DFT results

monoclinic Ta₄W₃ in #8 was studied in DFT (PBEsol), where its conventional cell volume equals 233.7 Å³, its number of formula units Z equals 2 and its volume per atom equals 16.69 Å³. monoclinic In₂GaAlN₄ in #6 was studied in DFT (PBEsol), where its unit cell volume equals 105.1 Å³ and its number of formula units Z equals 1. brannerite-type MnV₂O₆ was studied in r2SCAN+U+rVV10, where its cell volume V equals 198.9 Å³ and its number of atoms in the cell equals 18. Within DFT (PBEsol), cubic spinel Zn₂GeO₄ in #227 is found to have a cell volume V (56 atoms) of 581.2 Å³. Within PET-OMat-S (machine-learned potential), hexagonal AgGeN in #186 is found to have a unit-cell volume (Z = 2) of 88.61 Å³ and a volume per atom of 14.77 Å³. Within MACE-MPA-0 (machine-learned potential), rhombohedral Na₂InBiBr₆ in #146 is found to have a cell volume V (hexagonal axes) of 1074 Å³ and a number of atoms in the cell of 30. rhombohedral FrRa₂Ni₂F₉ in #160 was studied in r2SCAN+U, where its unit cell volume (hexagonal axes) equals 668.6 Å³, its number of atoms in the cell equals 42 and its volume per atom equals 15.92 Å³. Within DFT (r2SCAN), ScCo2Al in Fm-3m is found to have a unit-cell volume of 210.4 Å³ and a number of formula units Z of 4. Within HISS+SOC, In3GaAs4 in Amm2 is found to have a cell volume of 445.4 Å³ and a number of formula units Z of 2. tetragonal K₂CaNpF₈ in #119 was studied in r2SCAN+U, where its unit cell volume equals 373.4 Å³ and its number of atoms in the cell equals 24. Sr2IrRuFe2Pb4 in C222 was studied in DFT (PBEsol), where its unit cell volume equals 461.2 Å³ and its number of formula units Z equals 2. Within TM, cubic TiV₄W in #216 is found to have a unit-cell volume of 343.1 Å³, a number of formula units Z of 4 and a volume per atom of 14.30 Å³.